Calculated properties

r2SCAN meta-GGA predicts that SrRu2B2 (I4/mmm, #139) has a magnitude of CQ(Ru) of 187 MHz, a highest zero-field quadrupole resonance frequency of the Ru nuclei of 56.1 MHz, an EFG Vzz (B) of 1.82 ×10²¹ V/m², a ηQ(B) of 0.00, a magnitude of CQ(B) of 1.79 MHz and a highest zero-field quadrupole resonance frequency of the B nuclei of 0.894 MHz. GGA-PBEsol gives NbRuCuAl (F-43m) a lowest zone-center optical phonon frequency (negative if imaginary) of 125.6 1/cm.